BaHgO2 (space group R-3m) | PBEsol+SOC | calculated minimum direct band gap: 2.651 eV
hexagonal MgNaSb (space group P6₃mc) | r2SCAN meta-GGA | magnetization M: 0.0 μB/atom
triclinic RhCaF₇ (space group P-1) | r2SCAN meta-GGA | calculated lowest direct bandgap: 0.34 eV
manganese(II) metasilicate clinopyroxene | r²SCAN+U+rVV10 | highest magnetic moment on any atom: 4.21 Bohr magnetons | magnetization: 0.00 T | energy of the lowest non-ferromagnetic order relative to the ferromagnetic state: -16 meV per magnetic atom
tetragonal MoCoSi₄ (space group P4/mmm) | DFT (PBEsol) (remark: without LO-TO splitting) | maximum zone-center phonon frequency (no LO-TO splitting): 518 cm⁻¹
triclinic SbSO₄F (space group P-1) | r²SCAN+rVV10 | average volume per atom: 14 Å³/atom
tetragonal Ni₂CaP₂ (space group I4/mmm) | r2SCAN meta-GGA | intrinsic resistivity at 300 K: 14 μΩ·cm
orthorhombic HfCuKSe₃ (space group Cmcm) | TASK | calculated offset of the lowest direct gap above the band gap from the TASK meta-GGA: 0.00 eV
trigonal OsMnRb₂H₆ (space group P-3m1) | r²SCAN+rVV10 | mass density: 4.43 g cm⁻³ | energy relative to competing phases: 2 meV per atom | atomisation energy per atom: 3.04 eV/atom
2H-SiC (space group P63mc) | DFT (PBEsol) | K_0: 223 GPa [observed: SiC (phase not stated): bulk modulus = 220 GPa (approximate)]
trigonal Cd₂CaP₂ (space group P-3m1) | DFT (PBEsol) | softest optical mode frequency at q = 0 (negative if unstable): 76.16 cm⁻¹ | isotropic average of the lattice thermal conductivity tensor at 300 K: 3.500 W/(m·K) | basal-plane (⊥ c) lattice thermal conductivity at T = 300 K: 3.744 W/(m·K) | lattice contribution to the c-axis thermal conductivity at 300 K: 3.012 W/(m·K) | isotopically pure lattice thermal conductivity κ_pure at 300 K, averaged over x, y and z: 3.549 W/(m·K)
cubic VBeK₂F₆ (space group Fm-3m) | r²SCAN+U | mass density: 3.57 g cm⁻³ | energy relative to competing phases: 109 meV per atom
monoclinic niobium triselenide (space group P2₁/m) | vdW-DF-cx | sliding energy barrier: 1.78 meV Å⁻² | sliding barrier ΔE_slide (larger value if there are two inequivalent gaps): 1.78 meV Å⁻²
rhombohedral barium hexafluoridoplatinate(IV) (space group R-3m) | HSE06 hybrid DFT | calculated bandgap energy: 4.9 eV
trigonal Sn₂ZnAg₂Sc₄ (space group P-3m1) | r2SCAN meta-GGA | modulus of elasticity in shear: 18 GPa | Young's modulus: 48 GPa
orthorhombic CuLiS₄ (space group Pna2₁) | r2SCAN meta-GGA | magnetization M: 0.0 μB/atom
cubic double perovskite barium magnesium tungstate | DFT (PBEsol) | Poisson's ratio (Voigt–Reuss–Hill average): 0.251 | polycrystalline longitudinal elastic wave velocity v_l: 5.785 km s⁻¹ | isotropic aggregate V_S: 3.337 km s⁻¹ | Debye temperature derived from elastic moduli: 466.5 K
rhombohedral RuCo₃As₁₂ (space group R-3) | a learned potential, Reuss's bound at 300 K, on a structure that the potential relaxed and DFT didn't | Reuss bulk modulus at 300 K from a machine-learning interatomic potential: 121.9 GPa
trigonal MoNbCN (space group P3m1) | DFT (PBEsol) | electronic DOS in a window of about ±0.2 eV centered on the Fermi energy: 0.294 states/eV per atom | avg. Fermi velocity v_F: 3.430 10⁵ m/s | G_Hill: 209.9 GPa | Young's modulus (Voigt–Reuss–Hill average): 522.5 GPa | single-crystal elastic constant C11: 528.7 GPa | single-crystal elastic constant C12: 238.3 GPa
rock-salt MgSe (space group Fm-3m) | r2SCAN meta-GGA | average volume per atom: 20 Å³/atom
BaC4O4 (space group I4/mcm) | DD-r²SCANH with spin-orbit coupling | lowest direct band-to-band transition energy minus band gap in DD-r2SCANH: 0.11 eV
Ti3ZnAl (space group Cmmm) | r2SCAN meta-GGA | magnetization M: 0.0 μB/atom
tetragonal ordered AlSb₀.₅P₀.₅ (space group P-4m2) | r2SCAN meta-GGA (remark: doubtful: it includes the strain energy of another functional's geometry) | energy of mixing ΔE_mix (reference states: AlP and AlSb, both in space group F-43m): 76.58 meV per atom
rhombohedral GaCu₂Sr (space group R-3m) | r2SCAN meta-GGA | lowest principal plasma energy: 2.47 eV | flat-surface absorptance averaged over the solar spectrum: 33 % | plasmonic quality factor −ε_1/ε_2 at 633 nm: 1.46 | reflectance at 633 nm: 72 % | daylight transmission through a film of thickness 10 nm: 53 %